Sc₅AsSe₅ (C2/m); DFT (r2SCAN); band centre from the Fermi level (filled shells, Se 4p) -4.26 eV